{"formula": "chalcopyrite CuGaSe2", "sg": "I-42d", "xc": "B3LYP", "bulk modulus [GPa]": 56, "expt.": "bulk modulus 71 GPa (chalcopyrite)"}
{"formula": "InSe(0001) [P-6m2]/CdS(111)B [F-43m] interface, fit 2", "xc": "r2SCAN+rVV10 with HSE06 band edges", "valence offset (film less substrate) [eV]": -0.000724, "conduction offset (film less substrate) [eV]": -1.01}
{"formula": "Rh4GeAs3", "sg": "Pm", "xc": "DFT-r2SCAN", "mean interband ε2 from 800 to 2500 nm": 21}
{"formula": "Na2Pt(OH)6", "sg": "P-3", "xc": "r2SCAN+rVV10", "rms displacement at 298 K (Na, c) [Å]": 0.129, "rms displacement at 298 K (Na, perpendicular to c) [Å]": 0.106, "rms displacement at 298 K (Pt, c) [Å]": 0.086, "rms displacement at 298 K (Pt, perpendicular to c) [Å]": 0.083, "rms displacement at 298 K (O, c) [Å]": 0.106, "rms displacement at 298 K (O, perpendicular to c) [Å]": 0.107}